First-principles data

Formula  Symmetry  Method  Result
Mg7In4  P-6m2  r2SCAN meta-GGA  mean Mg Bader volume 8.7 Å3; mean In Bader volume 49.0 Å3
Li3CrCl6  R-3  r2SCAN+U  mean Li Bader volume 3.9 Å3; mean Cr Bader volume 9.1 Å3; mean Cl Bader volume 30.3 Å3
Sc3Pd4Si4  Immm  r2SCAN meta-GGA  mean Sc Bader volume 11.0 Å3; mean Pd Bader volume 19.2 Å3; mean Si Bader volume 17.0 Å3
ordered Tl3Te1.5S0.5  C2/m  r2SCAN+rVV10  mean Tl Bader volume 30.1 Å3; mean Te Bader volume 38.4 Å3; mean S Bader volume 27.3 Å3
LaGaSi  Pmma  r2SCAN meta-GGA  mean La Bader volume 23.4 Å3; mean Ga Bader volume 22.1 Å3; mean Si Bader volume 22.2 Å3
Mg2FeO2(BO3)  Pbam  r2SCAN+U  mean Mg Bader volume 4.5 Å3; mean Fe Bader volume 7.7 Å3; mean B Bader volume 1.5 Å3; mean O Bader volume 13.5 Å3
Ca8AuIn2  C2/m  r2SCAN meta-GGA  mean Ca Bader volume 18.9 Å3; mean Au Bader volume 68.0 Å3; mean In Bader volume 68.0 Å3
Sr3SbP  P21/c  r2SCAN+rVV10  mean Sr Bader volume 22.4 Å3; mean Sb Bader volume 57.7 Å3; mean P Bader volume 45.1 Å3
gamma-lithium phosphate  -  r2SCAN meta-GGA  mean Li Bader volume 3.0 Å3; mean P Bader volume 2.8 Å3; mean O Bader volume 16.6 Å3
HfTiW  Imma  r2SCAN meta-GGA  mean Hf Bader volume 17.0 Å3; mean Ti Bader volume 12.5 Å3; mean W Bader volume 25.2 Å3
Sr3UO2(TeO3)4  C2/c  r2SCAN meta-GGA  mean Sr Bader volume 17.0 Å3; mean U Bader volume 14.9 Å3; mean Te Bader volume 21.6 Å3; mean O Bader volume 16.7 Å3
Sc6Pd5Ge  P2/m  r2SCAN meta-GGA  mean Sc Bader volume 11.0 Å3; mean Pd Bader volume 24.9 Å3; mean Ge Bader volume 25.8 Å3